Computed values

Q: What does DFT-LDA give for B1 YS?
A: The unit cell volume (8 atoms) is 158.8 Å³.

Task: estimate the DFT (r2SCAN) result for cubic TaAg3 in Pm-3m.
Answer: unit cell volume 70.57 Å³ and number of atoms in the cell 4

Task: estimate the DFT (r2SCAN) result for zircon-type LuPO4 in I4_1/amd.
Answer: unit cell volume (24 atoms) 275.0 Å³

Task: estimate the DFT (PBEsol) result for Cu8Al in I4/mmm.
Answer: unit cell volume 209.0 Å³ and number of formula units Z 2

Q: What does DFT (PBEsol) give for orthorhombic Ba3NiRu2Ir3Sb6 in F222?
A: The unit cell volume (60 atoms) is 1432 Å³.

Q: What does GFN1-xTB (tight binding) give for β-Sn?
A: The unit cell volume (4 atoms) is 88.92 Å³.

Q: What does DFT (r2SCAN) give for trigonal VMoN2 in P-3m1?
A: The unit cell volume is 37.10 Å³, the number of atoms in the cell is 4 and the volume per atom is 9.274 Å³.

Q: What does MACE-MPA-0 (machine-learned potential) give for trigonal SnCu5O6 in P3m1?
A: The unit cell volume (12 atoms) is 157.6 Å³ and the volume per atom is 13.13 Å³.

Task: estimate the DFT (r2SCAN) result for tetragonal Nb4VC5 in I4/m.
Answer: unit cell volume (20 atoms) 218.2 Å³ and volume per atom 10.91 Å³

Q: What does DFT (r2SCAN) give for Hf3Ge2 in P4/mbm?
A: The unit cell volume (10 atoms) is 186.8 Å³ and the volume per atom is 18.68 Å³.

Q: What does EAM (force field) give for rhombohedral Pd6Al in R-3?
A: The unit cell volume (hexagonal axes, 21 atoms) is 314.5 Å³ and the volume per atom is 14.98 Å³.

Task: estimate the DFT (PBEsol) result for trigonal BaSr2HfSn2O9 in P3m1.
Answer: unit cell volume (Z = 1) 205.8 Å³ and volume per atom 13.72 Å³

Task: estimate the DFT (PBE) result for monoclinic CaBe2P2 in C2/m.
Answer: unit cell volume 160.2 Å³ and number of formula units Z 2

Q: What does DFT (PBE) give for orthorhombic TlF in Cmcm?
A: The unit cell volume is 974.8 Å³, the number of formula units Z is 20 and the volume per atom is 24.37 Å³.

Task: estimate the DFT (r2SCAN) result for SrNi2Si in Pmmn.
Answer: unit cell volume (8 atoms) 146.8 Å³

Task: estimate the hybrid DFT (HSE06) result for trigonal Co2Al3 in P-3m1.
Answer: unit cell volume 65.78 Å³, number of atoms in the cell 5 and volume per atom 13.16 Å³

Task: estimate the DFT (PBEsol) result for trigonal Cd5SnS4Te2 in P3m1.
Answer: unit cell volume 348.0 Å³, number of atoms in the cell 12 and volume per atom 29.00 Å³

Task: estimate the DFT (r2SCAN) result for tetragonal BiFeCl4 in P4/nnc.
Answer: unit cell volume 694.3 Å³ and number of formula units Z 4

Task: estimate the DFT (PBE) result for tetragonal CdPbSe2 in P-4m2.
Answer: unit cell volume (Z = 1) 139.7 Å³

Q: What does DFT (PBE) give for D022 HfAl3 in I4/mmm?
A: The unit cell volume is 138.8 Å³ and the number of formula units Z is 2.

Task: estimate the DFT-LDA result for hexagonal Nb4AuC2S in P-6m2.
Answer: unit cell volume 111.6 Å³, number of atoms in the cell 8 and volume per atom 13.96 Å³

Q: What does DFT (PBEsol) give for TaVS5 in I4mm?
A: The unit cell volume is 434.5 Å³ and the number of formula units Z is 2.

Task: estimate the PBE+D3 result for monoclinic ordered Sn0.5Ge0.5F4 in C2/m.
Answer: unit cell volume (20 atoms) 265.3 Å³

Task: estimate the PET-OMat-S (machine-learned potential) result for tetragonal Hf3Zn2Ga in P4/mmm.
Answer: unit cell volume (Z = 1) 109.1 Å³ and volume per atom 18.18 Å³

Q: What does r2SCAN+U give for monoclinic Co5O8H2 in P2/m?
A: The unit cell volume is 127.5 Å³, the number of formula units Z is 1 and the volume per atom is 8.500 Å³.

Q: What does DFT (PBEsol) give for Pb4Bi2O in I4/mmm?
A: The unit cell volume (Z = 2) is 399.1 Å³.

Q: What does r2SCAN+U give for monoclinic Tl2NiGeO6 in C2/m?
A: The unit cell volume (20 atoms) is 223.6 Å³ and the volume per atom is 11.18 Å³.

Q: What does DFT-LDA give for NbWMo2 in F-43m?
A: The unit cell volume (16 atoms) is 250.5 Å³ and the volume per atom is 15.66 Å³.

Task: estimate the PET-OMAD-S (machine-learned potential) result for tetragonal TiAlC2 in P4/mmm.
Answer: unit cell volume (4 atoms) 39.31 Å³

Q: What does hybrid DFT (HSE06) give for monoclinic Pb5SnS6 in P2/m?
A: The unit cell volume (12 atoms) is 314.6 Å³ and the volume per atom is 26.22 Å³.

Q: What does r2SCAN+rVV10 give for monoclinic BeNbF6 in C2/m?
A: The unit cell volume is 413.8 Å³ and the number of formula units Z is 4.

Q: What does DFT (PBE) give for M-YTaO4 in C2/c?
A: The unit cell volume is 301.0 Å³ and the number of formula units Z is 4.